Crystal, Symmetry, Theory, Remark, Result
Cu2MgS2, P-3m1, r2SCAN+SOC, -, "σ_aa/τ at zero doping and T = 900 K 0.0018 ×10¹⁸ per Ω m s; conductivity-to-relaxation-time ratio (undoped, c direction, 900 K) 0.0026 ×10¹⁸ per Ω m s"
CuH, P63mc, r2SCAN+SOC, "The undoped crystal's own electrons and holes change the coefficient by 10 μV/K or more up to 10¹⁸ per cm³ at 600 K and up to 10¹⁹ at 900 K, and the second set's often at heavier doping and lower temperature too. Those values hang on the gap, and on giving electrons and holes the same relaxation time. r2SCAN usually makes a gap too narrow. HSE06 gives these bands a gap of 1.46 eV", σ/τ at zero doping and T = 600 K 0.012 ×10¹⁸ per Ω m s; σ/τ at zero doping and T = 900 K 0.23 ×10¹⁸ per Ω m s
monoclinic Ba3Si2As4, C2/c, r2SCAN+SOC, "The undoped crystal's own electrons and holes change the coefficient by 10 μV/K or more up to 10¹⁹ per cm³ at 900 K, and the second set's often at heavier doping and lower temperature too. Those values hang on the gap, and on giving electrons and holes the same relaxation time. r2SCAN usually makes a gap too narrow. HSE06 gives these bands a gap of 1.32 eV", σ/τ at zero doping and T = 600 K 0.00054 ×10¹⁸ per Ω m s; σ/τ at zero doping and T = 900 K 0.026 ×10¹⁸ per Ω m s
hexagonal SnHgCa, P63mc, r2SCAN+SOC, "The undoped crystal's own electrons and holes change the coefficient by 10 μV/K or more up to 10²⁰ per cm³ at 300 K, up to 10²⁰ at 600 K and up to 10²⁰ at 900 K, and the second set's often at heavier doping and lower temperature too. Those values, of which some even have their sign reversed, hang on the overlap, and on giving electrons and holes the same relaxation time. r2SCAN can close a real gap. HSE06 gives these bands no gap", σ/τ at zero doping and T = 300 K 40 ×10¹⁸ per Ω m s; σ/τ at zero doping and T = 600 K 45 ×10¹⁸ per Ω m s; σ/τ at zero doping and T = 900 K 53 ×10¹⁸ per Ω m s
orthorhombic ordered AgTe0.5S0.5, Cmc21, HSE06+SOC, -, σ_aa/τ at zero doping and T = 300 K 7.6 ×10¹⁸ per Ω m s; σ_aa/τ at zero doping and T = 600 K 11 ×10¹⁸ per Ω m s; σ_aa/τ at zero doping and T = 900 K 15 ×10¹⁸ per Ω m s; intrinsic σ/τ along b at 300 K 8.3 ×10¹⁸ per Ω m s; intrinsic σ/τ along b at 600 K 10 ×10¹⁸ per Ω m s; intrinsic σ/τ along b at 900 K 14 ×10¹⁸ per Ω m s
WMoSeS3, P3m1, r2SCAN+SOC, "The undoped crystal's own electrons and holes change the coefficient by 10 μV/K or more up to 10¹⁹ per cm³ at 900 K, and the second set's often at heavier doping and lower temperature too. Those values hang on the gap, and on giving electrons and holes the same relaxation time. r2SCAN usually makes a gap too narrow. HSE06 gives these bands a gap of 1.08 eV", "σ_aa/τ at zero doping and T = 600 K 0.0039 ×10¹⁸ per Ω m s; σ_aa/τ at zero doping and T = 900 K 0.079 ×10¹⁸ per Ω m s; conductivity-to-relaxation-time ratio (undoped, c direction, 600 K) 0.00019 ×10¹⁸ per Ω m s"
orthorhombic Sb2SeS2, Pnma, r2SCAN+SOC, "The undoped crystal's own electrons and holes change the coefficient by 10 μV/K or more up to 10¹⁸ per cm³ at 600 K and up to 10¹⁹ at 900 K, and the second set's often at heavier doping and lower temperature too. Those values, of which some even have their sign reversed, hang on the gap, and on giving electrons and holes the same relaxation time. r2SCAN usually makes a gap too narrow. HSE06 gives these bands a gap of 0.73 eV", "conductivity-to-relaxation-time ratio (undoped, c direction, 300 K) 3.8e-05 ×10¹⁸ per Ω m s; conductivity-to-relaxation-time ratio (undoped, c direction, 600 K) 0.016 ×10¹⁸ per Ω m s; conductivity-to-relaxation-time ratio (undoped, c direction, 900 K) 0.13 ×10¹⁸ per Ω m s"
tetragonal MgNaAs, P4/nmm, r2SCAN+SOC, -, σ/τ at zero doping and T = 900 K 0.00030 ×10¹⁸ per Ω m s
monoclinic ordered In0.75Ga0.25N, Cm, r2SCAN+SOC, "The undoped crystal's own electrons and holes change the coefficient by 10 μV/K or more up to 10¹⁹ per cm³ at 600 K and up to 10²⁰ at 900 K, and the second set's often at heavier doping and lower temperature too. Those values, of which some even have their sign reversed, hang on the gap, and on giving electrons and holes the same relaxation time. r2SCAN usually makes a gap too narrow. HSE06 gives these bands a gap of 1.02 eV", σ/τ at zero doping and T = 300 K 0.0029 ×10¹⁸ per Ω m s; σ/τ at zero doping and T = 600 K 0.20 ×10¹⁸ per Ω m s; σ/τ at zero doping and T = 900 K 0.93 ×10¹⁸ per Ω m s
spinel MgY2Se4, -, r2SCAN+SOC, -, σ/τ at zero doping and T = 900 K 0.00017 ×10¹⁸ per Ω m s
monoclinic GaBa2SbO, P21/m, HSE06+SOC, -, undoped electrical conductivity over relaxation time along the third principal axis at 300 K 4.7e-05 ×10¹⁸ per Ω m s; undoped electrical conductivity over relaxation time along the third principal axis at 600 K 0.015 ×10¹⁸ per Ω m s; undoped electrical conductivity over relaxation time along the third principal axis at 900 K 0.12 ×10¹⁸ per Ω m s
monoclinic ordered Cd0.5Zn0.5Se, Cm, r2SCAN+SOC, -, σ/τ at zero doping and T = 900 K 0.0020 ×10¹⁸ per Ω m s